First-principles data

HfTeS4 (space group P2/m); r²SCAN+rVV10; single-layer electron affinity 4.68 eV; monolayer thickness excluding van der Waals radii 2.95 Å; monolayer strain on release from the crystal 0.0 %; layer-to-layer distance in the crystal 5.87 Å; d$_{min}$ (interlayer, atom to atom) 3.63 Å
calcium gold tin sulfide CaAu$_{2}$SnS$_{4}$ (space group #23); r²SCAN+rVV10; single-layer electron affinity 3.83 eV; monolayer thickness excluding van der Waals radii 2.93 Å; layer-to-layer distance in the crystal 4.26 Å; d$_{min}$ (interlayer, atom to atom) 3.24 Å